First-principles data

[HSE06] BN (F4̄3m), diffusion of the Ga_B-V_B complex, zinc-blende, triply negative: ΔEm for 3D migration = 3.33 eV, maximum saddle-point energy of jumps in which the solute moves = 0.72 eV